First-principles data

[r2SCANh] CuCo3S4 (I-42m): unit cell volume (16 atoms) = 290.1 Å³, volume per atom = 18.13 Å³
[r2SCAN+rVV10] AlHI (P-1, #2): unit cell volume (Z = 2) = 148.7 Å³, volume per atom = 24.78 Å³